[r2SCAN+rVV10] triclinic Ta2S9 (P-1): enthalpy of formation = -0.63 eV/atom